Simulation summary

## RhIrCr₆ in No. 200
PET-OMat-S (machine-learned potential) results
cell volume: 99.94 Å³
number of atoms in the cell: 8

## YRh2 in Fd-3m
revTPSS results
cell volume: 415.9 Å³
number of atoms in the cell: 24

## SnSi₂O₆ in No. 21
DFT (PBEsol) results
cell volume (Z = 2): 292.8 Å³

## ordered Mg₀.₅Cd₀.₅GeAs₂ in No. 82
PBE0 results
cell volume: 399.0 Å³
number of atoms in the cell: 16
volume per atom: 24.94 Å³

## VFe4Rh in Cmmm
r2SCAN meta-GGA results
cell volume (12 atoms): 151.2 Å³

## (C₂H₆O)₂(Br₂) in No. 5
r2SCAN+D4 results
cell volume (40 atoms): 424.0 Å³

## HfSiCSn in No. 156
MACE-MPA-0 (machine-learned potential) results
cell volume: 74.75 Å³
number of atoms in the cell: 4
volume per atom: 18.69 Å³

## SbAlPAs in Pmm2
MACE-MPA-0 (machine-learned potential) results
cell volume (Z = 2): 209.8 Å³